MnPd5 in Cmmm / DFT-LDA / magnetic moment: 4.84 μB per formula unit
Sc5NiBi3 in P63/mcm / r²SCAN / net magnetic moment per formula unit: 1.9 μB
BaVO2(AsO4) in P21/c / r²SCAN / total spin moment per formula unit: 0.00 μB
Ir5Co3 in P4/mmm / HISS (remark: doubtful: the cell isn't fully relaxed; another spin order may be lower) / magnetic moment: 7.46 μB per formula unit